Formula; Symmetry; System; Method; Result
Zn₄Pt₃La₂Mg; No. 21; zinc-site aluminum (Al_Zn) (site 1 of 3), 1 out of 12; r²SCAN+SOC; average DOS within approximately ±0.4 eV of the Fermi level 0.520 states/eV per atom
Mo₂V₃; No. 166; neutral vanadium monovacancy (v_V) (next to 7 Mo and 7 V), 35-atom host supercell; r²SCAN+SOC; average DOS within approximately ±0.4 eV of the Fermi level 0.914 states/eV per atom
Al₂ZnAg₂Cu₂Mn; No. 99; 1/1 superlattice; vdW-DF-cx; "average DOS within approximately ±0.4 eV of the Fermi level 0.363 states/eV per atom; spin polarization near the Fermi level -23.15 %; max. atomic spin moment ms 3.350 μ_B"
PdNi₃Nb₄Hf₄; No. 107; -; HISS; average DOS within approximately ±0.4 eV of the Fermi level 0.603 states/eV per atom